Computed values

According to DFT-r2SCAN, Ca3Ag4In [P4/mmm] has a resistivity times mean free path along worst axis of 17.2 ×10⁻¹⁶ Ω m².

At the DFT-r2SCAN level, tetragonal Mg<sub>8</sub>Pt [I4/mmm] shows a resistivity times mean free path along worst axis of 15.1 ×10⁻¹⁶ Ω m².

At the DFT-r2SCAN level, Sr4MgRh [C2/c] shows a resistivity times mean free path along worst axis of 36.9 ×10⁻¹⁶ Ω m².

According to DFT-r2SCAN, Fe6CN [R-3] has a resistivity times mean free path along worst axis of 11.2 ×10⁻¹⁶ Ω m² and a spin polarisation of current of -3 %.